DFT results

When Cs₂NaHoS₃ (C2/m, no. 12) is calculated with HSE06 (remark: 4f levels left out), the calculated lowest direct bandgap is 3.51 eV. We ran HSE06 on Rb₂ZrSe₃ (Cmcm, no. 63) and found that its calculated lowest direct bandgap is 2.06 eV. When BiSF (R3m, no. 160) is calculated with HSE06+D3, the calculated lowest direct bandgap is 3.37 eV, the calculated band gap with SOC is 1.49 eV, the theoretical density is 6.92 g/cm^3 and the energy above the convex hull of competing phases is 84 meV per atom. When hafnium zirconate (P4̄m2, no. 115) is calculated with r2SCANh, the calculated lowest direct bandgap is 5.85 eV, the theoretical density is 8.31 g/cm^3 and the energy above the convex hull of competing phases is 37 meV per atom. When Er₄Al₂O₉ (P2₁/c, no. 14) is calculated with HSE06 (remark: 4f levels left out), the calculated lowest direct bandgap is 5.97 eV. We ran HSE06 on AlBO3 (Pbca) and found that its calculated lowest direct bandgap is 8.45 eV. We ran r2SCAN+D4 on Si₃Br₇ (R3̄, no. 148) and found that its calculated lowest direct bandgap is 0.52 eV. We ran HSE06 on NaLaMgH₆ (P3, no. 143) and found that its calculated lowest direct bandgap is 4.39 eV. We ran r²SCAN on YSb₂O₄Cl (P4/mmm, no. 123) and found that its calculated lowest direct bandgap is 1.94 eV. When LaRhH₆ (R3̄m, no. 166) is calculated with HSE06, the calculated lowest direct bandgap is 2.72 eV. When indium triiodide (R3̄, no. 148) is calculated with HSE06, the calculated lowest direct bandgap is 2.62 eV. When HfZrO₂S₂ (R3m, no. 160) is calculated with HSE06, the calculated lowest direct bandgap is 3.36 eV.